Calculated properties

According to r2SCAN+U, AgNiRuF6 [P-31c] has a cell volume V of 254.0 Å³ and a number of atoms in the cell of 18.
According to PBEsol, monoclinic AlNi3Pd3Pt [C2/c] has a cell volume V (32 atoms) of 415.1 Å³.